{"formula": "VPt3Zn2", "sg": "P4/mmm, no. 123", "case": "(001) in-plane biaxial strain of +1.6%", "xc": "PBEsol+DMFT", "Sommerfeld constant [mJ/(mol K²)]": 10.176}
{"formula": "Y4SbTe3", "sg": "Cmmm", "xc": "r2SCAN+rVV10", "energy above hull (E_hull) [meV atom⁻¹]": 10, "energy of cohesion [eV atom⁻¹]": 5.00, "electronic density of states at the Fermi level N(E_F) [per eV per atom]": 0.48, "band-structure Sommerfeld coefficient γ_band [mJ/(mol K²)]": 9.12, "density ρ [g cm⁻³]": 6.13, "ΔH_f (incl. SOC) [eV atom⁻¹]": -1.536}
{"formula": "Ta3MoSeS7", "sg": "R3m, no. 160", "xc": "r2SCAN+rVV10", "energy above hull (E_hull) [meV atom⁻¹]": 6, "energy of cohesion [eV atom⁻¹]": 5.72, "electronic density of states at the Fermi level N(E_F) [per eV per atom]": 0.47, "band-structure Sommerfeld coefficient γ_band [mJ/(mol K²)]": 13.3, "density ρ [g cm⁻³]": 6.69, "ΔH_f (incl. SOC) [eV atom⁻¹]": -1.116}
{"formula": "MnAl6", "sg": "Cmcm, no. 63", "xc": "PBEsol+DMFT", "Sommerfeld constant [mJ/(mol K²)]": 5.502}
{"formula": "SrLaFe2O6", "sg": "R32", "xc": "r2SCAN+U", "energy above hull (E_hull) [meV atom⁻¹]": 13, "electronic density of states at the Fermi level N(E_F) [per eV per atom]": 0.10, "band-structure Sommerfeld coefficient γ_band [mJ/(mol K²)]": 2.5, "density ρ [g cm⁻³]": 6.11}
{"formula": "MgZrCoRh", "sg": "P4mm, no. 99", "xc": "r²SCAN", "energy above hull (E_hull) [meV atom⁻¹]": 76, "energy of cohesion [eV atom⁻¹]": 4.84, "electronic density of states at the Fermi level N(E_F) [per eV per atom]": 0.34, "band-structure Sommerfeld coefficient γ_band [mJ/(mol K²)]": 3.20, "density ρ [g cm⁻³]": 7.28}
{"formula": "W2O3(PO4)2", "sg": "Pnma, no. 62", "xc": "r²SCAN", "constant-volume heat capacity at 50 K [J/(mol K)]": 39, "constant-volume heat capacity at 100 K [J/(mol K)]": 99, "constant-volume heat capacity at 200 K [J/(mol K)]": 189, "constant-volume heat capacity at 298 K [J/(mol K)]": 244, "constant-volume heat capacity at 600 K [J/(mol K)]": 322, "constant-volume heat capacity at 1000 K [J/(mol K)]": 352}
{"formula": "Cs3PbCe3Te8", "sg": "R-3m", "xc": "r2SCAN+rVV10", "energy above hull (E_hull) [meV atom⁻¹]": 80, "energy of cohesion [eV atom⁻¹]": 3.90, "electronic density of states at the Fermi level N(E_F) [per eV per atom]": 0.77, "band-structure Sommerfeld coefficient γ_band [mJ/(mol K²)]": 27.3, "density ρ [g cm⁻³]": 5.28}
{"formula": "Ba2Ag7Zn", "sg": "P-4m2", "xc": "r²SCAN", "energy above hull (E_hull) [meV atom⁻¹]": 51, "energy of cohesion [eV atom⁻¹]": 2.72, "electronic density of states at the Fermi level N(E_F) [per eV per atom]": 0.35, "band-structure Sommerfeld coefficient γ_band [mJ/(mol K²)]": 8.3, "density ρ [g cm⁻³]": 7.36}
{"formula": "V2WP3", "sg": "Pmc21, no. 26", "xc": "r²SCAN", "energy above hull (E_hull) [meV atom⁻¹]": 97, "energy of cohesion [eV atom⁻¹]": 5.26, "electronic density of states at the Fermi level N(E_F) [per eV per atom]": 0.43, "band-structure Sommerfeld coefficient γ_band [mJ/(mol K²)]": 6.12, "density ρ [g cm⁻³]": 7.64, "ΔH_f (incl. SOC) [eV atom⁻¹]": -0.670}
{"formula": "Mn6Si3Ge", "sg": "R3m", "case": "at 12 GPa", "xc": "PBEsol+DMFT", "Sommerfeld constant [mJ/(mol K²)]": 78.13}
{"formula": "BaRhPdSb2", "sg": "P4/nmm, no. 129", "case": "(1 0 0) face, d_slab = 7.0 Å", "xc": "PBEsol+DMFT", "Sommerfeld constant [mJ/(mol K²)]": 11.775}
{"formula": "BaAs2O6", "sg": "P-31m, no. 162", "xc": "r²SCAN", "phonon entropy at 50 K [J/(mol K)]": 12.6, "phonon entropy at 100 K [J/(mol K)]": 41.4, "phonon entropy at 200 K [J/(mol K)]": 102.6, "phonon entropy at 298 K [J/(mol K)]": 158.4, "phonon entropy at 600 K [J/(mol K)]": 287.1, "phonon entropy at 1000 K [J/(mol K)]": 394.2}
{"formula": "Ni2Se3", "sg": "R-3, no. 148", "xc": "PBEsol+DMFT", "Sommerfeld constant [mJ/(mol K²)]": 7.645}
{"formula": "Ca2PdP2", "sg": "C2/m, no. 12", "xc": "r²SCAN", "energy above hull (E_hull) [meV atom⁻¹]": 62, "energy of cohesion [eV atom⁻¹]": 4.14, "electronic density of states at the Fermi level N(E_F) [per eV per atom]": 0.21, "band-structure Sommerfeld coefficient γ_band [mJ/(mol K²)]": 2.55, "density ρ [g cm⁻³]": 4.04}
{"formula": "BaPt3In4", "sg": "P4/mmm, no. 123", "xc": "r²SCAN", "energy above hull (E_hull) [meV atom⁻¹]": 21, "energy of cohesion [eV atom⁻¹]": 4.30, "electronic density of states at the Fermi level N(E_F) [per eV per atom]": 0.48, "band-structure Sommerfeld coefficient γ_band [mJ/(mol K²)]": 9.04, "density ρ [g cm⁻³]": 10.48, "ΔH_f (incl. SOC) [eV atom⁻¹]": -0.693}
{"formula": "BaRh5As2", "sg": "Immm, no. 71", "xc": "r²SCAN", "energy above hull (E_hull) [meV atom⁻¹]": 62, "energy of cohesion [eV atom⁻¹]": 4.90, "electronic density of states at the Fermi level N(E_F) [per eV per atom]": 0.45, "band-structure Sommerfeld coefficient γ_band [mJ/(mol K²)]": 8.48, "density ρ [g cm⁻³]": 9.55}
{"formula": "MnCu4Al5", "sg": "P4/mmm", "case": "-0.75% biaxial strain in the (100) plane", "xc": "PBEsol+DMFT", "Sommerfeld constant [mJ/(mol K²)]": 28.01}
{"formula": "YTiP", "sg": "P4/nmm, no. 129", "xc": "r²SCAN", "energy above hull (E_hull) [meV atom⁻¹]": 20, "energy of cohesion [eV atom⁻¹]": 5.29, "electronic density of states at the Fermi level N(E_F) [per eV per atom]": 0.52, "band-structure Sommerfeld coefficient γ_band [mJ/(mol K²)]": 3.72, "density ρ [g cm⁻³]": 4.90}
{"formula": "TiTa2W3N6", "sg": "P3m1, no. 156", "xc": "PBEsol+DMFT", "Sommerfeld constant [mJ/(mol K²)]": 13.22}
{"formula": "RhCoZnSn", "sg": "F-43m, no. 216", "case": "(1 1 0) face, d_slab = 4.3 Å", "xc": "PBEsol+DMFT", "Sommerfeld constant [mJ/(mol K²)]": 59.96}
{"formula": "V3Te2", "sg": "I4/mmm, no. 139", "xc": "r2SCAN+rVV10", "constant-volume heat capacity at 50 K [J/(mol K)]": 38.0, "constant-volume heat capacity at 100 K [J/(mol K)]": 81.5, "constant-volume heat capacity at 200 K [J/(mol K)]": 110.5, "constant-volume heat capacity at 298 K [J/(mol K)]": 118.0, "constant-volume heat capacity at 600 K [J/(mol K)]": 123.0, "constant-volume heat capacity at 1000 K [J/(mol K)]": 124.0}
{"formula": "Mn2Pd4SnSb", "sg": "R-3m", "xc": "r²SCAN", "energy above hull (E_hull) [meV atom⁻¹]": 29, "energy of cohesion [eV atom⁻¹]": 4.07, "electronic density of states at the Fermi level N(E_F) [per eV per atom]": 0.40, "band-structure Sommerfeld coefficient γ_band [mJ/(mol K²)]": 7.52, "density ρ [g cm⁻³]": 9.77, "ΔH_f (incl. SOC) [eV atom⁻¹]": -0.478}
{"formula": "La3Ru", "sg": "Cmcm, no. 63", "xc": "r²SCAN", "energy above hull (E_hull) [meV atom⁻¹]": 65, "energy of cohesion [eV atom⁻¹]": 4.73, "electronic density of states at the Fermi level N(E_F) [per eV per atom]": 1.18, "band-structure Sommerfeld coefficient γ_band [mJ/(mol K²)]": 11.12, "density ρ [g cm⁻³]": 6.80}
{"formula": "YVGe", "sg": "P4/nmm, no. 129", "case": "(1 0 0) face, d_slab = 5.8 Å", "xc": "PBEsol+DMFT", "Sommerfeld constant [mJ/(mol K²)]": 22.596}
{"formula": "zincblende cadmium oxide (CdO)", "xc": "r²SCAN", "phonon entropy at 50 K [J/(mol K)]": 9.0, "phonon entropy at 100 K [J/(mol K)]": 22.0, "phonon entropy at 200 K [J/(mol K)]": 42.4, "phonon entropy at 298 K [J/(mol K)]": 58.2, "phonon entropy at 600 K [J/(mol K)]": 90.2, "phonon entropy at 1000 K [J/(mol K)]": 115.0, "experiment": "CdO (rock-salt): standard entropy = 54.8 J/(mol K) (298 K)"}
{"formula": "BiCuS", "sg": "P1, no. 1", "xc": "r²SCAN", "energy above hull (E_hull) [meV atom⁻¹]": 75, "energy of cohesion [eV atom⁻¹]": 3.21, "electronic density of states at the Fermi level N(E_F) [per eV per atom]": 0.09, "band-structure Sommerfeld coefficient γ_band [mJ/(mol K²)]": 0.66, "density ρ [g cm⁻³]": 7.06, "ΔH_f (incl. SOC) [eV atom⁻¹]": -0.145}
{"formula": "Y4Pd", "sg": "I-42d, no. 122", "xc": "r²SCAN", "energy above hull (E_hull) [meV atom⁻¹]": 95, "energy of cohesion [eV atom⁻¹]": 4.41, "electronic density of states at the Fermi level N(E_F) [per eV per atom]": 0.91, "band-structure Sommerfeld coefficient γ_band [mJ/(mol K²)]": 10.70, "density ρ [g cm⁻³]": 5.04}
{"formula": "Zn3Sn2P4Te", "sg": "I-4m2, no. 119", "xc": "r2SCAN+rVV10, harmonic, at constant volume", "constant-volume heat capacity at 298 K (r2SCAN, harmonic approximation) [J/(mol K)]": 226}
{"formula": "Ba2(CO3)F2", "sg": "Pbcn, no. 60", "xc": "r²SCAN", "constant-volume heat capacity at 50 K [J/(mol K)]": 43.2, "constant-volume heat capacity at 100 K [J/(mol K)]": 95.2, "constant-volume heat capacity at 200 K [J/(mol K)]": 135.2, "constant-volume heat capacity at 298 K [J/(mol K)]": 152.0, "constant-volume heat capacity at 600 K [J/(mol K)]": 178.4, "constant-volume heat capacity at 1000 K [J/(mol K)]": 190.4}
{"formula": "Ba2In2Ge2As", "sg": "C2/m, no. 12", "xc": "r²SCAN", "energy above hull (E_hull) [meV atom⁻¹]": 129, "energy of cohesion [eV atom⁻¹]": 3.39, "electronic density of states at the Fermi level N(E_F) [per eV per atom]": 0.25, "band-structure Sommerfeld coefficient γ_band [mJ/(mol K²)]": 4.13, "density ρ [g cm⁻³]": 5.54}
{"formula": "Ti5Ge", "sg": "P-62m, no. 189", "xc": "PBEsol+DMFT", "Sommerfeld constant [mJ/(mol K²)]": 21.078}